Calculated properties

GGA-PBEsol run on Ti2TaNi in P4/mmm (remark: doubtful: it relaxed to a cell whose proportions differ from the given one's by over 8%) finished: minimum optical phonon frequency ω_min at the Γ point (imaginary modes negative) = 120.0 1/cm
r²SCAN run on Rb2CdPb in Cmcm, neutral Rb interstitial (Rb_{i}), 32-atom cell finished: largest atomic shift in the host crystal = 3.451 angstrom
r²SCAN run on Cu8Al in I4/mmm finished: ρ = 8.43 g/cm^3, formation energy ΔE_cp relative to the most competing phases = 6 meV/atom, cohesive energy per atom = 3.95 eV/atom, D(E_F) = 0.30 per eV per atom
MS2 run on Y2MnCo3 in R-3m finished: magnetic moment = 0.91 μ_B/atom